Calculations on La and Ni on each other's sites in LaNi2P2 (space group I4/mmm) (charge: 0) with r²SCAN (remark: ends as another defect, in which an exchanged atom lies far from the site that it was given) yield an E_f (close antisite pair) of 4.83 eV. With r²SCAN+U, we obtain for CuNiPt2O6 (space group Cmmm) (remark: elastically unstable) a C11 of 353 GPa, a C12 of 155 GPa, a C13 of 122 GPa, a C22 of 414 GPa, a C23 of 179 GPa and a C33 of 386 GPa.